Q: What does GGA-PBEsol give for HfNiSi2 [Pmn21]?
A: The elastic Debye temperature θD is 398.6 K.

Task: estimate the r2SCAN+rVV10 result for Ho2O2(SO4) [C2/c].
Answer: formation energy -3.04 eV per atom

Task: estimate the r2SCAN+rVV10 result for Ba5P2O2 [Fmmm].
Answer: elastic stiffness constant C11 73.1 GPa, elastic stiffness constant C12 17.1 GPa, elastic stiffness constant C13 33.1 GPa, elastic stiffness constant C22 71.7 GPa, elastic stiffness constant C23 37.4 GPa and elastic stiffness constant C33 68.3 GPa

Task: estimate the r2SCAN, against HSE06's band edges result for Pd at the Ge position in chalcopyrite MgGeAs2.
Answer: EC − ED 1.17 eV, acceptor ionization energy 0.73 eV and ionization energy of the deepest defect level, measured from the nearer band edge 0.73 eV

Q: What does r2SCAN+rVV10 give for CsPbScCl6 [P312]?
A: The principal EFG component Vzz at the Cs site is -3.24 ×10²¹ V/m², the EFG asymmetry parameter η at the Cs site is 0.00, the magnitude of CQ(Cs) is 0.268 MHz, the highest ν_NQR(Cs) is 0.058 MHz, the principal EFG component Vzz at the Pb site is 6.39 ×10²¹ V/m² and the EFG asymmetry parameter η at the Pb site is 0.00.

Task: estimate the r2SCAN+rVV10 result for FeTa2S6 [P-31m] (remark: the magnetic order is undecided).
Answer: largest local moment 3.52 μ_B, magnetization 0.00 T, absolute DOS spin polarization at EF 0.00 % and min(E_non-FM) − EFM -1 meV per magnetic atom

Q: What does r²SCAN give for CeZr2Pb [Cmcm]?
A: The mass per unit volume is 7.87 g/cm^3, the energy relative to competing phases is -6 meV atom⁻¹, the cohesion energy is 4.93 eV per atom and the DOS(EF) is 0.77 per eV per atom.

Q: What does r²SCAN give for RbAuSiH6 [P1]?
A: The formation energy is -0.10 eV per atom.

Task: estimate the r²SCAN result for VIr2Zn [P4/mmm].
Answer: modulus of elasticity in shear 107 GPa, E 280 GPa, negative ratio of transverse to axial strain 0.31, mass per unit volume 15.2 g/cm^3, K 246 GPa and universal anisotropic index 1.1

Q: What does r2SCAN+rVV10 give for ZrSeCl [Pmmn]?
A: The interlayer slip barrier per unit area is 2.42 meV/Å^2 and the interlayer slip barrier (harder-to-shear interface if there are two) is 2.42 meV/Å^2.

Q: What does r²SCAN give for RhPt3In2 [Pmc21]?
A: The DOS at the Fermi level (SOC included) is 0.58 per eV per atom.

Q: What does r²SCAN give for Mg5Ag [R32]?
A: The hyperbolic window width is 0.00 eV and the mean imaginary part of the interband dielectric function from 800 to 2500 nm is 52.

Task: estimate the HSE result for Sr2Cr2OSe2F2 [I4/mmm].
Answer: calculated minimum direct band gap 1.74 eV

Task: estimate the r2SCAN and r2SCAN+rVV10 result for Cu2Ga2Te3Se [C2].
Answer: maximum polar LO phonon wavenumber 238 cm-1

Q: What does r²SCAN give for AuCrS2(10-10) [P63/mmc]?
A: The surface formation energy is 0.61 J m-2.

Q: What does r2SCAN shifted to the HSE06 gap give for SrAlB3O7 [Cmme]?
A: The refractive index extrapolated to infinite wavelength is 1.70, the high-frequency dielectric constant is 2.89, the index of refraction n for 589 nm light is 1.71, the long-wavelength birefringence is 0.006, the birefringence at 589 nm is 0.005 and the Abbe value is 100.

Q: What does r2SCAN+rVV10 give for monoclinic Pt3Si(110) on a trigonal La2O2S(0001) substrate (remark: this method failed a lab check: work of separation)?
A: The interface separation energy is 1.40 J m-2.

Q: What does r²SCAN give for LiTiO(AsO4) [Pnma]?
A: The elastic stiffness constant C44 is 61.9 GPa, the elastic stiffness constant C55 is 68.8 GPa and the elastic stiffness constant C66 is 41.1 GPa.

Q: What does r2SCAN with HSE06 band edges give for N at the O position in Li4TaNb3O12 [R3] (9b site (0.01, 0.38, 0.97), under growth conditions most favorable to the defect)?
A: The formation energy with the Fermi level at midgap is 2.30 eV.

Task: estimate the r2SCAN+rVV10 result for orthorhombic SrSnO3(001) on an orthorhombic Sr2Nb2O7(010) substrate.
Answer: interface separation energy 1.16 J m-2, shortest nearest-neighbour distance across the interface 2.42 Å and interfacial dipole energy -0.0665 eV

Task: estimate the r²SCAN result for FrK2CoO2 [I4/mmm].
Answer: principal EFG component Vzz at the Co site 4.85 ×10²¹ V/m², EFG asymmetry parameter η at the Co site 0.00, magnitude of CQ(Co) 49.3 MHz, highest ν_NQR(Co) 10.6 MHz, principal EFG component Vzz at the O site 0.56 ×10²¹ V/m² and EFG asymmetry parameter η at the O site 0.04

Task: estimate the HSE result for CsBa2Fe2F11 [I4/mmm].
Answer: calculated energy band gap 5.15 eV

Task: estimate the r2SCAN + spin-orbit coupling result for hole carriers in Rb2CdCl4 [I4/mmm].
Answer: Seebeck coefficient S at T = 600 K and doping concentration 1e+18 cm⁻³ 768 μV K⁻¹, Seebeck coefficient S at T = 600 K and doping concentration 1e+19 cm⁻³ 570 μV K⁻¹, Seebeck coefficient S at T = 600 K and doping concentration 1e+20 cm⁻³ 374 μV K⁻¹ and Seebeck coefficient S at T = 600 K and doping concentration 1e+21 cm⁻³ 187 μV K⁻¹

Q: What does r²SCAN give for SrMg2Sn2 [P4/nmm]?
A: The D(EF) is 0.18 per eV per atom.